VPt4 [I4/m, tetragonal] was studied in r²SCAN, where its volume of the conventional unit cell (Z = 2) equals 147.7 Å³ and its volume per atom equals 14.77 Å³.
Within PET-OMat-S (machine-learned potential), FePd (iron palladium) [P6_3/mmc, hexagonal] is found to have a unit cell volume of 55.45 Å³ and a number of atoms in the cell of 4.
Within HSE06+D3, B2 YAg is found to have a volume of the conventional unit cell of 45.48 Å³ and a number of formula units Z of 1.
NbVMn4 [F-43m, cubic] was studied in GGA-PBEsol, where its cell volume (24 atoms) equals 289.9 Å³.